Simulation summary

1. GaNb3CN in P-3m1: r2SCAN C 2p orbital occupancy per atom 3.2, C 2p-band center vs. E_F (occupied states) -4.66 eV, N 2p orbital occupancy per atom 4.0, N 2p-band center vs. E_F (occupied states) -6.61 eV
2. Cu2LaSr3O8 in Amm2: r2SCAN O 2p orbital occupancy per atom 5.1, O 2p-band center vs. E_F (occupied states) -2.41 eV